Calculated properties

## brownmillerite Ca2MnAlO5
r2SCAN results
net magnetic moment μ: 0.44 μB/atom

## Ag2CdGeS4 (Pmn21), Sb on Ge's site
r²SCAN with HSE06 band edges results
spectral width of the emission at T = 300 K (h⁺ capture, initial q = 0): 0.38 eV

## NaTlCaBr4 (Imma)
r²SCAN+rVV10 results
energy above the hull (EAH): 61 meV per atom
E_coh: 3.39 eV/atom
calculated density: 4.18 g/cm³
E_form (SOC): -1.701 eV/atom

## RaGaH5 (P21)
r2SCAN results
electron effective mass m_e* along the c direction: 0.36 m_e
electron m* (∥ b): 0.98 m_e
conduction-band effective mass along the bc-plane normal: 1.7 m_e

## Cu2MnGaS4 (I-42m)
r2SCAN results
remark: metallic, and in good metals electrons carry most of the heat
ratio of bulk to shear moduli (K/G): 3.20
speed of longitudinal sound waves: 5.13 km/s
shear wave velocity: 2.41 km/s
average speed of sound: 2.71 km/s
Debye temperature θ_D: 304 K
theoretical minimum κ_L: 0.78 W/(m·K)

## Sr12Co10O27 (P1)
r²SCAN+U results
N_V (300 K): 1.2e+21 cm⁻³
ΔE to next VB (same spin): 0.02 eV
absolute energy difference between the majority- and minority-spin VBMs: 0.00 eV

## CsGaPH (P3m1)
LDA results
softest optical mode frequency at q = 0 (negative if unstable): 76.10 1/cm
mean high-frequency relative permittivity: 7.471
isotropically averaged refractive index n(λ → ∞): 2.733

## (111) CaPd3O4 surface (Pm-3n), Ca-terminated, with Pd3O4 beneath
r2SCAN results
E_vac − E_F: 3.45 eV

## C12H14ClN5O2S (P-1)
r²SCAN+rVV10 results
EFG tensor eigenvalue V_zz for S: 22.0 ×10²¹ V/m²
EFG asymmetry parameter η at the S site: 0.54
absolute value of the nuclear quadrupole coupling constant of sulfur: 36.8 MHz
maximum sulfur nuclear quadrupole resonance (NQR) frequency: 19.3 MHz
EFG tensor eigenvalue V_zz for Cl: 34.1 ×10²¹ V/m²
EFG asymmetry parameter η at the Cl site: 0.06

## LaPdTl (P-62m)
r2SCAN results
absorption cross section per unit volume of a small sphere in water from 400 to 700 nm: 17 μm²/μm³
absorption cross section per unit volume of a small sphere in water from 700 to 1350 nm: 5.3 μm²/μm³

## Mg2Ir5PtB2 (P4/mbm)
r2SCAN results
EFG tensor eigenvalue V_zz for Mg: -0.27 ×10²¹ V/m²
EFG asymmetry parameter η at the Mg site: 0.81
absolute value of the nuclear quadrupole coupling constant of magnesium: 1.28 MHz
maximum magnesium nuclear quadrupole resonance (NQR) frequency: 0.349 MHz
EFG tensor eigenvalue V_zz for B: 0.49 ×10²¹ V/m²

## BiZnF6 (P-31c)
r2SCAN results
resistivity × MFP, worst axis: 42.7 ×10⁻¹⁶ Ω m²
current spin polarization: -9 %

## VSi2 (Fddd)
r2SCAN results
calculated band gap: 0.00 eV
expt.: VSi2 (P6222): band gap 0 eV (a metal, no gap)

## BaCu2Al (P63/mmc)
r2SCAN results
luminous transmittance T_lum for a 10 nm thin film: 51 %
spectral width of the hyperbolic regime: 0.00 eV
mean ε2 over 800–2500 nm (interband only, no Drude term): 19

## MgCd3SeTe3 (R3m)
GAM results
heat of formation: -0.45 eV/atom

## CaAg2SiSe4 (I222), Vac(Ca)
HSE06 results
ε(0/−) − E_v: 0.02 eV
E_c − ε(0/−): 0.78 eV
ε(−/2−) − E_v: 0.08 eV
E_c − ε(−/2−): 0.73 eV

## C4H8N16O2 (P-1)
r²SCAN+rVV10 shifted to the HSE06 gap results
calculated absorption threshold measured from the band-gap energy: 0.05 eV
energy at which direct absorption first reaches 10 per micrometre: 2.57 eV
direct optical absorption coefficient α at λ = 589 nm: 0.00 per μm
ideal solar cell efficiency for a 0.5 μm thick absorber with direct absorption only: 11.9 %

## Ba2MgFe2B2P4O18 (P1)
r²SCAN+U results
hole effective mass at 3° from the a axis: 32 m_e

## MgSiP2 (Pna21), interstitial P
r²SCAN with HSE06 band edges results
remark: further charges may be stable
free-to-bound emission linewidth at 300 K (electron capture in charge state 0): 0.29 eV

## SiO2 (P21/c)
r²SCAN with spin–orbit coupling results
energy separation of the spin-split valence bands: 0.00 meV
valence-band spin-splitting strength α_v: 0.00 eV Å
spin-splitting energy ΔE (CB): 0.00 meV
conduction-band spin-splitting constant α: 0.00 eV Å

## Pb2GeSSe2 (Imm2), on the lattice of Pb2SnSSe2
HSE06 results
calculated minimum direct band gap: 0.967 eV

## TaTiSi (P-62m)
LDA results
calculated band gap: 0.00 eV

## KAgBiCl6 (C2)
r²SCAN+rVV10 results
effective hole mass 16° away from the [101] direction: 11 m_e
m*_h,b: 12 m_e

## Y3TaO7 (C2221), Ta(Y), site 8c at 0.23 0.27 0.26
DD-RSH-CAM results
ε(2+/0) − E_v: 4.78 eV
E_c − ε(2+/0): 1.73 eV
ε(0/−) − E_v: 4.96 eV
E_c − ε(0/−): 1.54 eV
ε(−/2−) − E_v: 5.17 eV
E_c − ε(−/2−): 1.34 eV